Calculations on the hexagonal PtSb(101̄1)/TiO₂(100) (P4₂/mnm) interface with r2SCAN+rVV10 with HSE06 band edges (remark: this method failed a lab check: a barrier's change between two metals on one substrate) yield a Schottky barrier height for electrons of 0.48 eV and a Schottky barrier height for holes of 2.90 eV.

With r2SCAN+rVV10 with HSE06 band edges, we obtain for Sb(0001) on Sc2Si2O7(110) (thortveitite structure) a Schottky barrier height for electrons of 2.12 eV.

Calculations on the pyrite-type PdAs₂(110)/tetragonal AgAlS₂(101) interface with r2SCAN+rVV10 with HSE06 band edges (remark: this method failed a lab check: a barrier's change between two metals on one substrate) yield a Schottky barrier height for electrons of 1.69 eV and a Schottky barrier height for holes of 1.50 eV.

With r2SCAN+rVV10 with HSE06 band edges, we obtain for the bcc Na(111)/cubic CdF₂(111) interface (remark: this method failed a lab check: a barrier's change between two metals on one substrate) a Schottky barrier height for electrons of -0.150 eV and a Schottky barrier height for holes of 5.37 eV.

With r2SCAN+rVV10 with HSE06 band edges, we obtain for the cubic Co₂MnSi(110)/orthorhombic LaGaO₃(100) interface (remark: this method failed a lab check: a barrier's change between two metals on one substrate) a Schottky barrier height for electrons of 1.75 eV and a Schottky barrier height for holes of 3.75 eV.

With r2SCAN+rVV10 with HSE06 band edges, we obtain for the fcc Au(100)/cubic BP(100) interface (remark: this method failed a lab check: a barrier's change between two metals on one substrate) a Schottky barrier height for electrons of 1.16 eV and a Schottky barrier height for holes of 0.79 eV. Measurements on Au on BP find a Schottky barrier for holes of 0.87 eV (300 K, p-type, atomically clean surface, photoresponse).

With r2SCAN with hybrid band edges, we obtain for the a-Nb₀.₇Zr₀.₃O₂.₃₅/InGaAs₂ interface (remark: a learned potential made the glass; this method failed its lab check) a conduction band discontinuity (Nb₀.₇Zr₀.₃O₂.₃₅ relative to InGaAs₂) of 1.512 eV and a valence band discontinuity (barrier for holes) of 3.283 eV.

Calculations on the tetragonal Pd₄Se(001)/orthorhombic BiVO₄(010) interface with r2SCAN+rVV10 with HSE06 band edges (remark: this method failed a lab check: a barrier's change between two metals on one substrate) yield a Schottky barrier height for electrons of 0.627 eV and a Schottky barrier height for holes of 2.92 eV.

With r2SCAN with HSE06 band edges, we obtain for the AlGaSb₂(110)–Sb interface (remark: this method failed a lab check: a barrier's change between two contacts on one III–V crystal; this method failed a lab check: a barrier's change between two nitrides or other such compounds on Si or Ge) a Schottky barrier height for electrons of 0.48 eV and a Schottky barrier height for holes of 0.37 eV.

Calculations on Al(001) on top of Si-terminated X1 oxyorthosilicate-type La₂SiO₅(010) with r2SCAN+rVV10 with HSE06 band edges yield a Schottky barrier height for electrons of 1.74 eV.

Calculations on the antifluorite Ir₂P(111)/cubic BaSe(100) interface with r2SCAN+rVV10 with HSE06 band edges (remark: this method failed a lab check: a barrier's change between two metals on one substrate) yield a Schottky barrier height for electrons of 1.00 eV and a Schottky barrier height for holes of 1.66 eV.

With r2SCAN with HSE06 band edges, we obtain for the In₂AsP(001)–NbAl₃ interface (remark: this method failed its lab check) a Schottky barrier height for electrons of -0.10 eV and a Schottky barrier height for holes of 0.86 eV.

With r2SCAN with hybrid band edges, we obtain for the a-Zr₀.₆Sn₀.₄O₂/GaN interface (remark: a learned potential made the glass; this method failed a lab check: barrier for electrons) a conduction band discontinuity (Zr₀.₆Sn₀.₄O₂ relative to GaN) of 0.27 eV.

With r2SCAN+rVV10 with HSE06 band edges, we obtain for 1L-PtTe₂ supported on Ti(0001) (remark: this method failed a lab check: a barrier's change between two contacts, against spectra) a Schottky barrier height for electrons of 1.04 eV and a Schottky barrier height for holes of -0.389 eV.

Calculations on Co(0001) on HfO2(−111) (baddeleyite structure) with r2SCAN+rVV10 with HSE06 band edges yield a Schottky barrier height for electrons of 2.06 eV.

Calculations on the SiGe(100)–SnP₃ interface with r2SCAN with HSE06 band edges (remark: this method failed its lab check) yield a Schottky barrier height for electrons of 0.43 eV and a Schottky barrier height for holes of 0.60 eV.